Simulation summary

## ZrTa₂Pd₃Zn₆ in No. 44
DFT-PBEsol results
volume of the conventional unit cell: 362.5 Å³
number of formula units Z: 2
volume per atom: 15.10 Å³

## TiV₂NbO₈ in No. 65
CHGNet 0.3.0 (machine-learned potential) results
volume of the conventional unit cell: 264.1 Å³
number of atoms in the cell: 24

## In₃Al₂As₄Sb in No. 160
GFN1-xTB (tight binding) results
volume of the conventional unit cell (hexagonal axes, 30 atoms): 772.5 Å³
volume per atom: 25.75 Å³

## AuCu₅Br₆ in No. 156
SevenNet-0 (machine-learned potential) results
volume of the conventional unit cell: 289.2 Å³
number of atoms in the cell: 12

## MoRu2Co in P4/mmm
DFT-PBE results
volume of the conventional unit cell: 53.58 Å³
number of atoms in the cell: 4

## Ca2Pd3Ge in R-3m
DFT (r2SCAN) results
volume of the conventional unit cell (hexagonal axes): 336.2 Å³
number of atoms in the cell: 18

## Cu₆TaVSe₈ in No. 115
DFT-PBEsol results
volume of the conventional unit cell (16 atoms): 343.6 Å³
volume per atom: 21.48 Å³

## TiO₂ in No. 154
PET-OMAD-S+D3(BJ) (machine-learned potential) results
volume of the conventional unit cell: 173.9 Å³
number of formula units Z: 3
volume per atom: 19.33 Å³

## Zn₅SSe₄ in No. 119
PET-MAD-S 1.6 (machine-learned potential) results
volume of the conventional unit cell: 441.6 Å³
number of formula units Z: 2

## SrFe7Sc15InS32 in Cm
DFT (r2SCAN) results
volume of the conventional unit cell (Z = 2): 2372 Å³

## Bi₃PdGe₂Sb₃O₁₈ in No. 149
r2SCAN+rVV10 results
volume of the conventional unit cell (Z = 1): 344.8 Å³

## Ti₅O₂ in No. 15
DFT (r2SCAN) results
volume of the conventional unit cell (Z = 4): 362.3 Å³

## KCuTiS₃ in No. 62
DFT (r2SCAN) results
volume of the conventional unit cell: 495.4 Å³
number of formula units Z: 4
volume per atom: 20.64 Å³

## TiVO₄ in No. 7
PET-OMat-S (machine-learned potential) results
volume of the conventional unit cell: 126.6 Å³
number of formula units Z: 2
volume per atom: 10.55 Å³

## CsRb3Se2 in Pmc21
r2SCAN+rVV10 results
volume of the conventional unit cell (12 atoms): 467.2 Å³
volume per atom: 38.93 Å³

## Ti₂PtAl₃ in No. 65
DFT-PBEsol results
volume of the conventional unit cell (Z = 2): 182.4 Å³
volume per atom: 15.20 Å³

## TaAsCl in P-6m2
PBE+D3(BJ) results
volume of the conventional unit cell (Z = 2): 116.1 Å³
volume per atom: 19.36 Å³

## Hf₃ZrN₄ in No. 166
DFT-PBE results
volume of the conventional unit cell (hexagonal axes): 282.7 Å³
number of formula units Z: 3

## CsKAgNbS₄ in No. 43
r2SCAN+rVV10 results
volume of the conventional unit cell: 2709 Å³
number of formula units Z: 8

## RbAlSiO₄ in No. 82
vdW-DF-cx results
volume of the conventional unit cell: 230.8 Å³
number of atoms in the cell: 14
volume per atom: 16.49 Å³

## YNiCuZn in No. 160
DFT (LDA) results
volume of the conventional unit cell (hexagonal axes, Z = 3): 190.6 Å³

## BeZnTe₂ in No. 122
PET-OMAD-S+D3(BJ) (machine-learned potential) results
volume of the conventional unit cell: 383.2 Å³
number of atoms in the cell: 16
volume per atom: 23.95 Å³

## FeBPO4(OH)2 in P3221
r2SCAN+U results
volume of the conventional unit cell: 627.0 Å³
number of atoms in the cell: 66

## Ni3MnO6 in P-1
r2SCANh results
volume of the conventional unit cell (Z = 2): 182.4 Å³
volume per atom: 9.120 Å³

## ZrO2 in Pbcn
MACE-MPA-0 (machine-learned potential) results
volume of the conventional unit cell (Z = 4): 155.9 Å³

## BaCu₂Ge in No. 166
DFT (r2SCAN) results
volume of the conventional unit cell (hexagonal axes, Z = 3): 264.1 Å³

## InGaMgO4 in Imma
DFT (r2SCAN) results
volume of the conventional unit cell (28 atoms): 324.0 Å³

## CuFeSe₂ in No. 111
DFT (LDA) results
volume of the conventional unit cell: 148.9 Å³
number of atoms in the cell: 8

## SeCl₄ in No. 217
r2SCAN+D4 results
volume of the conventional unit cell (Z = 8): 1100 Å³

## Fe₂Rh₈Zn₂SnPb₃ in No. 139
DFT (r2SCAN) results
volume of the conventional unit cell (Z = 2): 497.2 Å³

## β-HgS in F-43m
DFT (r2SCAN) results
volume of the conventional unit cell (8 atoms): 209.4 Å³
volume per atom: 26.17 Å³

## BaZn₂Al₂ in No. 139
DFT (r2SCAN) results
volume of the conventional unit cell: 221.9 Å³
number of atoms in the cell: 10